First-principles data

Formula & Space group & Method & Result \\
\hline
InAl2N3 & P-3m1 & DFT (LDA) & cell volume V 137.7 Å³; number of atoms in the cell 12 \\
Sr2ReTcO6 & R-3 & DFT (r2SCAN) & cell volume V (hexagonal axes, 30 atoms) 372.9 Å³; volume per atom 12.43 Å³ \\
Rb2YScS4 & P2/m & mBEEF & cell volume 211.2 Å³; number of formula units Z 1 \\
Fe3Zn & Pm-3m & DFT (r2SCAN) & unit cell volume (Z = 1) 48.36 Å³ \\